First-principles data

crystal	space group	functional	result
MgAl2O4	Cmcm, #63	DFT-r2SCAN	cell volume 237.6 Å³; number of atoms in the cell 28
TiNi2Al	Fm-3m	MEAM (force field)	unit-cell volume 195.2 Å³; number of atoms in the cell 16; volume per atom 12.20 Å³
β-PbO	Pbcm, #57	rVV10	unit cell volume (8 atoms) 159.8 Å³; volume per atom 19.97 Å³
Cs3Li2PuBr9	P-3m1, #164	r2SCAN+U	unit-cell volume 524.9 Å³; number of formula units Z 1
Ga2PoS4	I4/m, #87	DFT-r2SCAN	cell volume V (Z = 2) 347.9 Å³
MgCaTe2	P4/mmm	PBEsol+D3(BJ)	unit cell volume (Z = 1) 109.6 Å³
wurtzite CdTe	-	DFT-r2SCAN	cell volume V 141.1 Å³; number of formula units Z 2; volume per atom 35.28 Å³
Co2Pd	I4/mcm	PET-OMat-S (machine-learned potential)	conventional cell volume (Z = 4) 164.8 Å³